Computed values

* NbWSe₅ [P2₁/m, #11]: rev-vdW-DF2 cell volume V 304.3 Å³, number of atoms in the cell 14
* AgBSe2 [I-42d]: r2SCAN unit-cell volume 305.8 Å³, number of formula units Z 4
* RaSrSeTe [R3m]: PET-MAD-S 1.6 (machine-learned potential) unit-cell volume (hexagonal axes) 463.9 Å³, number of atoms in the cell 12, volume per atom 38.66 Å³
* SrAs [P6̄2m, #189]: r2SCAN volume of the conventional unit cell 371.5 Å³, number of formula units Z 6
* AuAgCu [I4mm, #107]: AM05 cell volume V 90.77 Å³, number of formula units Z 2
* Ta₂PdAu₃ [P4mm, #99]: MACE-MPA-0 (machine-learned potential) cell volume V 102.5 Å³, number of formula units Z 1
* SrNi₂As₂ [I4/mmm, #139]: r2SCAN cell volume 181.6 Å³, number of atoms in the cell 10
* GeSi2 [I41/amd]: PBEsol cell volume V 250.0 Å³, number of atoms in the cell 12, volume per atom 20.84 Å³